Within r²SCAN, V3AsN (Cmcm) is found to have an elastic constant (C11) of 223 GPa, an elastic constant (C12) of 112 GPa, an elastic constant (C13) of 120 GPa, an elastic constant (C22) of 179 GPa, an elastic constant (C23) of 124 GPa and an elastic constant (C33) of 393 GPa.